DFT (r2SCAN) predicts that Ti4RhIr3 (space group I4/mmm) has an imaginary part of the interband dielectric function at 3 eV of 23 and an imaginary part of the interband dielectric function at 5 eV of 14. r2SCAN+rVV10 predicts that Cs₂Pt₃USe₆ (space group Fmmm, orthorhombic) has an average electron effective mass of 1.80 m₀.